Computed values

Sr5Al5Sn in P-6m2, #187 by DFT-r2SCAN => N(EF) 0.35 per eV per atom
C4O4N4Cl2 in P21/c by r²SCAN+rVV10 => average Bader volume per C atom 7.7 Å^3, average Bader volume per O atom 14.9 Å^3, average Bader volume per N atom 10.2 Å^3, average Bader volume per Cl atom 28.5 Å^3
Cr3CoRh4 in I4/mmm, #139 by DFT-r2SCAN => PDOS(EF) of chromium 3d orbitals per eV per atom of Cr 0.79, PDOS(EF) of cobalt 3d orbitals per eV per atom of Co 0.69, PDOS(EF) of rhodium 4d orbitals per eV per atom of Rh 0.66
C4H2KN5O6 in P2_1/c, #14 by r²SCAN+rVV10 => avg. Bader charge (K) 0.90 e, avg. Bader charge (C) 0.60 e, avg. Bader charge (O) -0.54 e, avg. Bader charge (N) -0.15 e, avg. Bader charge (H) 0.36 e